Simulation summary

Sn₃Pd₂RhScLa₂ (space group No. 38) by DFT-r2SCAN → density of states at the Fermi energy including spin-orbit interaction 0.43 per eV per atom